DFT results

Within SevenNet-l3i5 (machine-learned potential), Sr2ZrNbO6 (space group P4/mmm) is found to have a unit-cell volume (10 atoms) of 142.2 Å³.
Within PET-OMat-S (machine-learned potential), IrRh2Al3 (space group C2/m) is found to have a unit cell volume (24 atoms) of 325.9 Å³.
La3Ni4Ga2 (space group C2/m) was studied in DFT (r2SCAN), where its volume of the conventional unit cell (Z = 2) equals 351.8 Å³.
Within PET-OMat-S (machine-learned potential), NaN3 (sodium azide) (space group R-3m) is found to have a conventional cell volume (hexagonal axes, 12 atoms) of 182.5 Å³ and a volume per atom of 15.21 Å³.
Be5Si2N6 (space group Pmm2) was studied in DFT (r2SCAN), where its cell volume equals 99.71 Å³ and its number of atoms in the cell equals 13.
Within revPBE, skutterudite CoAs3 (space group Im-3) is found to have a volume of the conventional unit cell of 573.4 Å³, a number of atoms in the cell of 32 and a volume per atom of 17.92 Å³.
CrNiTe2 (space group Imm2) was studied in DFT (PBE), where its cell volume equals 325.0 Å³, its number of atoms in the cell equals 16 and its volume per atom equals 20.31 Å³.
BaCuNiGa (space group R3m) was studied in DFT (PBEsol), where its conventional cell volume (hexagonal axes) equals 254.8 Å³ and its number of formula units Z equals 3.